Calculated properties

| crystal | symmetry | case | method | remark | result |
|---|---|---|---|---|---|
| orthorhombic Gd₂TiO₅ | - | temp. 600 K | DFT-r2SCAN | - | lattice thermal conductivity κ_L in the a direction 2.8 W/mK; κ_L along b 4.8 W/mK; lattice thermal conductivity along the c axis 3.0 W/mK |
| MgBeSe₂ | Cm | p-type carriers | r2SCAN + SOC | - | Seebeck coefficient at 300 K and a carrier concentration of 1e+18 cm⁻³ 497 μV/K; Seebeck coefficient at 300 K and a carrier concentration of 1e+19 cm⁻³ 304 μV/K; Seebeck coefficient at 300 K and a carrier concentration of 1e+20 cm⁻³ 141 μV/K; Seebeck coefficient at 300 K and a carrier concentration of 1e+21 cm⁻³ 59 μV/K |
| Tl₃WO₃F₃ | R3 | - | r2SCAN shifted to the HSE06 gap | - | ordinary index n_o at 589 nm (E ⊥ c) 2.12; c-axis refractive index at 589 nm 2.01 |
| Ti₈Mo₂Fe | C2/m | - | DFT-r2SCAN | - | magnetic moment 0.3 μB per atom |
| NbWMoMn | F-43m | - | DFT-r2SCAN | - | λ at the reflectance dip 540 nm; reflectance R(λ_dip) 59 % |
| rhombohedral manganese titanate (101̄4) covered by tetragonal MnIr(112) | - | - | r2SCAN+rVV10 | this method failed a lab check: work of separation | interface separation energy 1.78 J/m² |
| wurtzite GaN | P6₃mc | complex formed by a N interstitial and P at the N position (Nᵢ–P_N) | DFT-r2SCAN | P_N–N_i(+3) has rearranged away from the named sites | (+/3+) level relative to the valence band maximum 0.97 eV |
| alpha′-FeCo | - | dilute Sn dopant | DFT-r2SCAN | it replaces Fe | enthalpy of solution at saturation 0.66 eV; volume change ΔV 7.9 Å³ per solute atom |